Computed values

We ran r2SCAN meta-GGA on TlGdCu2F8 [#97] and found that its effective density of valence states at 300 K is 2e+21 per cm³, its distance to the next valence band of its spin is 0.41 eV and its distance to the valence top of the other spin is 0.00 eV. When CaMg3As2N6 [#1] is calculated with r2SCAN meta-GGA, the lowest optical phonon at the zone centre (negative if imaginary) is 176.8 cm⁻¹, the mean electronic relative permittivity is 4.513 and the long-wavelength refractive index (mean over directions) is 2.124.